DFT results

Q: What does r2SCAN give for Al2 Cd1 Se4 [Fd-3m, no. 227]?
A: The volume of the unit cell is 1279 Å³ and the number of formula units Z is 8.

Task: estimate the PBEsol result for LaPdGa [P-62m].
Answer: volume of the unit cell 188.1 Å³ and number of formula units Z 3

Q: What does r2SCAN give for Al4 Ho1 La1 [F-43m, no. 216]?
A: The volume of the unit cell is 506.9 Å³ and the number of atoms in the cell is 24.

Q: What does r2SCAN give for In5N2PAs2 [Imm2]?
A: The volume of the unit cell is 439.5 Å³ and the number of formula units Z is 2.

Q: What does vdW-DF-cx give for Al2 Cu1 Ir1 Ru2 [F222, no. 22]?
A: The volume of the unit cell is 343.6 Å³ and the number of atoms in the cell is 24.

Task: estimate the r2SCAN result for Heusler Fe2TiGa.
Answer: volume of the unit cell 211.8 Å³ and number of formula units Z 4

Q: What does r2SCAN give for WFeB [Pnma]?
A: The volume of the unit cell (12 atoms) is 125.5 Å³.

Q: What does PBEsol give for Hf2 Pd1 [Fm-3m, no. 225]?
A: The volume of the unit cell (Z = 4) is 259.6 Å³.

Task: estimate the PBE result for Fe2 Si2 Y1 [I4/mmm, no. 139].
Answer: volume of the unit cell 149.5 Å³ and number of atoms in the cell 10

Q: What does r2SCAN give for Ag1 Co1 Ga1 La2 [P2_1/m, no. 11]?
A: The volume of the unit cell is 244.6 Å³ and the number of atoms in the cell is 10.

Task: estimate the PBE result for Ge2 Ni2 Pr1 [I4/mmm, no. 139].
Answer: volume of the unit cell 172.5 Å³, number of atoms in the cell 10 and volume per atom 17.25 Å³

Q: What does r2SCAN give for Fe1 Li1 P2 Zn1 [P-4m2, no. 115]?
A: The volume of the unit cell is 82.95 Å³ and the number of formula units Z is 1.